Calculated properties

* AlC2KO6 (space group R-3, rhombohedral): r2SCAN me* (∥ ab) 1.2 m0, electron effective mass along c 2.0 m0
* GaRh5Y2Zn2 (space group P4/mbm, tetragonal): r2SCAN yttrium 4d occupation number per atom 2.1, EF-referenced center of mass of the occupied Y 4d partial DOS -2.68 eV, rhodium 4d occupation number per atom 8.5, EF-referenced center of mass of the occupied Rh 4d partial DOS -2.13 eV, zinc 3d occupation number per atom 9.9, EF-referenced center of mass of the occupied Zn 3d partial DOS -7.24 eV